Computed values

Formula  Symmetry  Method  Remark  Result
cubic CoPtPdCu  #216  r2SCAN meta-GGA  another spin order may be lower  magnetic moment 2.65 μB/formula unit
Ba2IrAu  Fm-3m  DFT (PBE)  -  total spin moment per formula unit 0.00 μB
tetragonal Nb3Au2  #139  r2SCAN meta-GGA  -  magnetic moment 0.00 μB/formula unit
tetragonal Sr2ZrRuO6  #87  HSE06 hybrid DFT  another spin order may be lower  magnetic moment 2.0 μB per formula unit
mertieite (Pd8Sb3)  -  r2SCAN meta-GGA  -  net moment per formula unit 0.00 μB
cubic Cs2NaCrCl6  #225  r²SCAN+rVV10  -  magnetic moment 0.00 μB per formula unit
D03-ordered Fe3Co  -  r2SCAN meta-GGA  -  total spin moment 9.73 μB per formula unit
orthorhombic NdNiSn  #62  r2SCAN meta-GGA  4f moments left out  magnetic moment 0.00 μB/formula unit
BaTiSiO5  C2/c  HSE06 hybrid DFT  -  total magnetic moment 0.00 μB per formula unit
orthorhombic MgTiO2F2  #65  r2SCAN meta-GGA  -  M_tot 0.00 μB per formula unit
Sc2Mg2Ag  I4/mmm  revTPSS  -  total spin moment per formula unit 0.00 μB
monoclinic Ca2CoNi2  #12  PBEsol+SOC  not the ground state  net magnetisation per formula unit 0.00 μB
monoclinic HfTa2O7  #8  r2SCAN meta-GGA  -  total magnetic moment 0.00 μB per formula unit
ScMgPd2  Fm-3m  r2SCAN meta-GGA  -  total spin moment per formula unit 0.00 μB
monoclinic K2Mg(CO3)2  #8  PBE0  -  net moment per formula unit 0.00 μB
trigonal Ba2Ca9Sb6  #162  DFT (PBE)  -  magnetic moment 0.00 μB/formula unit
trigonal TiVI6  #162  v2-sregTM  not the ground state  total magnetic moment 2.97 μB/formula unit
KGdCuO3  C2/m  r2SCAN meta-GGA  the magnetic order is undecided  magnetic moment 0.00 μB per formula unit
orthorhombic Zn2Al  #65  r2SCAN meta-GGA  -  net magnetic moment 0.00 μB per formula unit
triclinic CoGa2SSe3  #1  LDA+U  not the ground state  total spin moment 3.00 μB/formula unit
tetragonal CsIrP  #129  vdW-DF3-opt2  -  net magnetic moment 0.00 μB/formula unit
matlockite-type BaBrF  #129  r2SCAN meta-GGA  -  net moment per formula unit 0.00 μB
CaCuTeF  P4/nmm  r²SCAN+rVV10  -  total magnetic moment 0.00 μB/formula unit
rhombohedral Ba4CrRe2O12  #166  PBE+U  another spin order may be lower  total spin moment per formula unit 1.99 μB
monoclinic RbCu3Se2  #12  HSE06 hybrid DFT  -  magnetic moment 0.00 μB per formula unit
MgFeO(AsO4)  C2/c  PBE+U  -  M_tot 0.00 μB per formula unit
monoclinic MgZn2(AsO4)2  #14  r2SCAN meta-GGA  -  total spin moment per formula unit 0.00 μB
tetragonal Cu2GaVSe4  #82  DFT (PBEsol)  another spin order may be lower  M_tot 2.0 μB per formula unit
tetragonal CoPb  #129  r2SCAN meta-GGA  the magnetic order is undecided  total magnetic moment 1.9 μB per formula unit
tetragonal MnFe3Co  #107  r2SCAN meta-GGA  doubtful: the run may have ended in a false, metastable or unconverged electronic or spin state; another spin order may be lower  magnetic moment 10.55 μB per formula unit
tetragonal VHg2  #139  rev-vdW-DF2  -  total magnetic moment 0.00 μB/formula unit
cubic Li2AgSb  #225  HSE06 hybrid DFT  -  net magnetic moment 0.00 μB per formula unit